Compound & Space group & Case & Theory & Remark & Result \\
\hline
MgTeCl$_{6}$ & #148 & - & r²SCAN+rVV10 with independent particles and G0W0's gap, where absorption reaches 1 per μm & by direct transitions alone, 0.17 eV above the indirect gap & photon energy at α = 1 × 10⁴ cm⁻¹ 5.49 eV \\
Tl$_{2}$SiF$_{6}$ & #225 & gap: HSE06, wavelength: 589, thickness: 500 & r²SCAN with independent particles and HSE06's gap, where absorption reaches 1 per μm & - & photon energy at α = 1 × 10⁴ cm⁻¹ 6.12 eV \\
SnF$_{3}$ & #139 & - & r²SCAN with independent particles and HSE06's gap, where absorption reaches 1 per μm & by direct transitions alone, 2.17 eV above the indirect gap & photon energy at α = 1 × 10⁴ cm⁻¹ 4.20 eV \\
HgTiO3 & R3c & - & r²SCAN with independent particles and HSE06's gap, where absorption reaches 1 per μm & - & photon energy at α = 1 × 10⁴ cm⁻¹ 3.55 eV \\
Sn$_{3}$Ir$_{2}$Te$_{3}$ & #148 & gap: own, wavelength: 589, thickness: 500 & r²SCAN+rVV10 with independent particles and r²SCAN+rVV10's gap, where absorption reaches 1 per μm & - & photon energy at α = 1 × 10⁴ cm⁻¹ 0.56 eV \\
CsCuHfSe$_{3}$ & #63 & - & r²SCAN+rVV10 with independent particles and HSE06's gap, where absorption reaches 1 per μm & - & photon energy at α = 1 × 10⁴ cm⁻¹ 1.18 eV \\
Ga3SbTe2 & P3m1 & - & r²SCAN+rVV10 with independent particles and HSE06's gap, where absorption reaches 1 per μm & - & photon energy at α = 1 × 10⁴ cm⁻¹ 0.83 eV \\
ordered Hg$_{0.5}$Cd$_{0.5}$S & #72 & gap: HSE06, wavelength: 589, thickness: 500 & r²SCAN+rVV10 with independent particles and HSE06's gap, where absorption reaches 1 per μm & by direct transitions alone, 0.29 eV above the indirect gap & photon energy at α = 1 × 10⁴ cm⁻¹ 3.14 eV \\
Li$_{2}$Cd$_{3}$SiAs$_{4}$ & #111 & - & r²SCAN with independent particles and r²SCAN's gap, where absorption reaches 1 per μm & - & photon energy at α = 1 × 10⁴ cm⁻¹ 0.75 eV \\
tetragonal Na3SbS4 & P-421c & - & r²SCAN with independent particles and HSE06's gap, where absorption reaches 1 per μm & 0.39 eV above the gap & photon energy at α = 1 × 10⁴ cm⁻¹ 3.51 eV \\
Li2TcN3 & Cmc21 & - & r²SCAN with independent particles and HSE06's gap, where absorption reaches 1 per μm & by direct transitions alone, 0.26 eV above the indirect gap & photon energy at α = 1 × 10⁴ cm⁻¹ 2.71 eV \\
K$_{2}$In$_{2}$SiS$_{4}$ & #4 & - & r²SCAN with independent particles and HSE06's gap, where absorption reaches 1 per μm & by direct transitions alone, 0.07 eV above the indirect gap & photon energy at α = 1 × 10⁴ cm⁻¹ 2.52 eV \\
Mg$_{2}$WTe$_{2}$Cl$_{4}$ & #156 & - & r²SCAN+rVV10 with independent particles and HSE06's gap, where absorption reaches 1 per μm & - & photon energy at α = 1 × 10⁴ cm⁻¹ 1.33 eV \\
K$_{2}$PdCl$_{4}$ & #123 & - & r²SCAN+rVV10 with independent particles and HSE06's gap, where absorption reaches 1 per μm & by direct transitions alone, 1.49 eV above the indirect gap & photon energy at α = 1 × 10⁴ cm⁻¹ 4.58 eV \\
SnGeSe2 & Cm & - & an independent-particle absorption spectrum (r²SCAN, shifted to HSE06's gap) & - & photon energy at α = 1 × 10⁴ cm⁻¹ 0.37 eV; IPA optical dielectric constant 30.79; difference in optical absorption threshold between polarizations 0.03 eV; calculated absorption onset relative to the band gap 0.04 eV \\
rhombohedral GeSe & - & - & r²SCAN+rVV10 with independent particles and r²SCAN+rVV10's gap, where absorption reaches 1 per μm & by direct transitions alone, 0.09 eV above the indirect gap & photon energy at α = 1 × 10⁴ cm⁻¹ 0.57 eV \\
β-ZrNCl & - & gap: HSE06, wavelength: 589, thickness: 500 & r²SCAN+rVV10 with independent particles and HSE06's gap, where absorption reaches 1 per μm & by direct transitions alone, 1.09 eV above the indirect gap & photon energy at α = 1 × 10⁴ cm⁻¹ 3.82 eV \\
KBa$_{3}$SnSb & #26 & gap: G0W0, wavelength: 1064, thickness: 500 & r²SCAN+rVV10 with independent particles and G0W0's gap, where absorption reaches 1 per μm & by direct transitions alone, 0.19 eV above the indirect gap & photon energy at α = 1 × 10⁴ cm⁻¹ 0.96 eV \\
SnAsBr & #164 & - & r²SCAN+rVV10 with independent particles and r²SCAN+rVV10's gap, where absorption reaches 1 per μm & - & photon energy at α = 1 × 10⁴ cm⁻¹ 1.17 eV \\
Mg2CoH5 & I4mm & gap: HSE06, wavelength: 589, thickness: 500 & r²SCAN+rVV10 with independent particles and HSE06's gap, where absorption reaches 1 per μm & by direct transitions alone, 1.63 eV above the indirect gap & photon energy at α = 1 × 10⁴ cm⁻¹ 2.65 eV \\
Ba$_{2}$(O$_{2}$)F$_{2}$ & #12 & - & an independent-particle absorption spectrum (r²SCAN, shifted to HSE06's gap) & - & photon energy at α = 1 × 10⁴ cm⁻¹ 5.52 eV; IPA optical dielectric constant 2.77; V$_{d}$ 57.3; difference in optical absorption threshold between polarizations 0.18 eV; calculated absorption onset relative to the band gap 1.04 eV \\
Rb4Au3Br & Im-3m & - & r²SCAN+rVV10 with independent particles and r²SCAN+rVV10's gap, where absorption reaches 1 per μm & - & photon energy at α = 1 × 10⁴ cm⁻¹ 1.53 eV \\
LiSrN & #129 & gap: HSE06, wavelength: 589, thickness: 500 & r²SCAN+rVV10 with independent particles and HSE06's gap, where absorption reaches 1 per μm & - & photon energy at α = 1 × 10⁴ cm⁻¹ 1.76 eV \\
Na$_{3}$Hg$_{6}$Sn$_{4}$F$_{23}$ & #1 & - & r²SCAN with independent particles and HSE06's gap, where absorption reaches 1 per μm & by direct transitions alone, 0.19 eV above the indirect gap & photon energy at α = 1 × 10⁴ cm⁻¹ 3.27 eV \\